First-principles data

According to DFT (r2SCAN), GeNi2PY (space group I4mm) has a phonon-limited resistivity at 300 K of 17 μΩ cm.

At the DFT (PBEsol) level, Al3Fe4 (space group I4/mmm) shows a phonon-limited resistivity at 300 K of 53 μΩ cm.

At the DFT (PBEsol) level, RuNiCu2Al4 (space group Pmmm) shows a phonon-limited resistivity at 300 K of 13 μΩ cm.

At the DFT (r2SCAN) level, CuIr2Ti (space group P4/mmm) shows a phonon-limited resistivity at 300 K of 27 μΩ cm.